First-principles data

Calculations on Ir2Sb2TeS [P21] with DFT-HSE06 yield a volume of the unit cell of 242.8 Å³ and a number of formula units Z of 2.
With BEEF-vdW, we obtain for SrNiZnGe2 [I4mm] a volume of the unit cell (Z = 2) of 199.8 Å³.
Calculations on Fe2Co2PdPtMnNi [R3m] with MACE-MPA-0 (machine-learned potential) yield a volume of the unit cell (hexagonal axes, 24 atoms) of 310.5 Å³.
Calculations on tetragonal CuSr2O2ClBr [I4mm] with DFT-PBEsol yield a volume of the unit cell of 256.3 Å³ and a number of formula units Z of 2.
With r2SCAN+U, we obtain for tetragonal Mg14CoFeO16 (magnesium cobalt iron oxide) [P4/mmm] a volume of the unit cell (32 atoms) of 300.2 Å³ and a volume per atom of 9.380 Å³.
Calculations on livingstonite HgSb4S8 with LAK yield a volume of the unit cell of 2968 Å³, a number of atoms in the cell of 104 and a volume per atom of 28.54 Å³.
With DFT-PBE, we obtain for tetragonal NiCdPCl [I-4m2] a volume of the unit cell (Z = 4) of 318.2 Å³ and a volume per atom of 19.89 Å³.
Calculations on tetragonal Zr-Zn compound Zr3Zn [I4/mmm] with vdW-DF3-opt2 yield a volume of the unit cell of 160.5 Å³, a number of formula units Z of 2 and a volume per atom of 20.07 Å³.
Calculations on HfSSe [C2/m] with r2SCAN+D3(BJ) yield a volume of the unit cell (Z = 4) of 284.5 Å³ and a volume per atom of 23.71 Å³.
Calculations on monoclinic Mg6S5 (magnesium sulfide) [C2/m] with DFT-PBEsol yield a volume of the unit cell (Z = 2) of 403.0 Å³.
With DFT (LDA), we obtain for rhombohedral Ge5S4Se [R-3m] a volume of the unit cell (hexagonal axes) of 570.1 Å³ and a number of atoms in the cell of 30.
With DFT-HSE06, we obtain for tetragonal CuLaOSe [P4/nmm] a volume of the unit cell (Z = 2) of 145.8 Å³.
With DFT-PBEsol, we obtain for SnGe3Si6 [I-4m2] a volume of the unit cell of 440.8 Å³ and a number of atoms in the cell of 20.
With vdW-DF-cx, we obtain for tetragonal Bi2LuO4I [P4/mmm] a volume of the unit cell (8 atoms) of 142.5 Å³.
With DFT-r2SCAN, we obtain for monoclinic Ta2SrBaN2O4 [Cm] a volume of the unit cell of 271.5 Å³, a number of atoms in the cell of 20 and a volume per atom of 13.58 Å³.
Calculations on rhombohedral Mo2ZnC (molybdenum zinc carbide) [R-3m] with TM yield a volume of the unit cell (hexagonal axes) of 157.6 Å³, a number of formula units Z of 3 and a volume per atom of 13.13 Å³.
With r2SCAN+rVV10, we obtain for triclinic C20H28N6O6 [P-1] a volume of the unit cell of 505.2 Å³ and a number of formula units Z of 1.
With optB86b-vdW, we obtain for hexagonal YTiO3 (yttrium titanium oxide) [P63/mmc] a volume of the unit cell of 126.5 Å³ and a number of atoms in the cell of 10.
With DFT-r2SCAN, we obtain for orthorhombic Pd-Cu-Sn compound Pd14CuSn [Amm2] a volume of the unit cell (32 atoms) of 481.3 Å³.
Calculations on monoclinic TlCl2Br [Cm] with rVV10 yield a volume of the unit cell (16 atoms) of 480.9 Å³.
With DFT-PBE, we obtain for cubic ZrSi (zirconium silicide) [Fm-3m] a volume of the unit cell (Z = 4) of 157.1 Å³.
Calculations on cubic MgNi2Si (magnesium nickel silicide) [Fm-3m] with DFT-PBEsol yield a volume of the unit cell (16 atoms) of 187.8 Å³.
With DFT-r2SCAN, we obtain for tetragonal Ni9SiTe2 [P-4m2] a volume of the unit cell (Z = 1) of 170.8 Å³.
Calculations on tetragonal InAl2Sb3 (indium aluminum antimonide) [I-4m2] with RPBE yield a volume of the unit cell (12 atoms) of 394.0 Å³.